According to r²SCAN, a-ZrO<sub>2</sub> with a TaW metal gate (remark: a learned potential made the glass) has a work function of the metal surface exposed by separating the interface of 4.09 eV and an unrelaxed work of adhesion of 3.45 J m⁻². At the r²SCAN level, a-Al<sub>2</sub>O<sub>3</sub> with an Ag<sub>3</sub>Os metal gate (remark: a learned potential made the glass) shows a work function of the metal surface exposed by separating the interface of 4.090 eV and an unrelaxed work of adhesion of 0.562 J m⁻². At the r²SCAN level, IrNi on amorphous Al2O3 (remark: a learned potential made the glass) shows a work function of the metal surface exposed by separating the interface of 4.72 eV and an unrelaxed work of adhesion of 1.60 J m⁻². At the r²SCAN level, a-ZrO<sub>2</sub> with a crystalline Cr metal gate, interfacial oxygen 2 nm⁻² (remark: a learned potential made the glass) shows a work function of the metal surface exposed by separating the interface of 4.961 eV and an unrelaxed work of adhesion of 3.246 J m⁻². According to r²SCAN, a-ZrO<sub>2</sub> with a largely disordered Ni<sub>3</sub>Hf metal gate, interfacial oxygen 2 nm⁻² (remark: a learned potential made the glass) has a work function of the metal surface exposed by separating the interface of 4.178 eV and an unrelaxed work of adhesion of 3.959 J m⁻². At the r²SCAN level, a-HfO<sub>2</sub> with a MoOs metal gate (remark: a learned potential made the glass) shows a work function of the metal surface exposed by separating the interface of 4.126 eV and an unrelaxed work of adhesion of 2.697 J m⁻². At the r²SCAN level, a-HfO<sub>2</sub> with an Au<sub>3</sub>Al metal gate (remark: a learned potential made the glass) shows a work function of the metal surface exposed by separating the interface of 4.55 eV and an unrelaxed work of adhesion of 1.36 J m⁻². At the r²SCAN level, a-ZrO<sub>2</sub> with a Hf<sub>3</sub>Cu metal gate (remark: a learned potential made the glass) shows a work function of the metal surface exposed by separating the interface of 3.655 eV and an unrelaxed work of adhesion of 4.095 J m⁻². At the r²SCAN level, a-HfO<sub>2</sub> with a crystalline CdSc metal gate (remark: a learned potential made the glass) shows a work function of the metal surface exposed by separating the interface of 3.316 eV and an unrelaxed work of adhesion of 3.290 J m⁻². At the r²SCAN level, a-Al<sub>2</sub>O<sub>3</sub> with a crystalline Hf<sub>3</sub>NbC<sub>4</sub> metal gate, interfacial oxygen 2 nm⁻² (remark: a learned potential made the glass) shows a work function of the metal surface exposed by separating the interface of 5.381 eV and an unrelaxed work of adhesion of 3.343 J m⁻². At the r²SCAN level, crystalline W3YN4 on amorphous HfSiO4 with 2 O/nm² between them (remark: a learned potential made the glass) shows a work function of the metal surface exposed by separating the interface of 4.438 eV and an unrelaxed work of adhesion of 1.497 J m⁻². At the r²SCAN level, a-HfO<sub>2</sub> with a Bi<sub>3</sub>Ni metal gate (remark: a learned potential made the glass) shows a work function of the metal surface exposed by separating the interface of 4.05 eV and an unrelaxed work of adhesion of 0.163 J m⁻².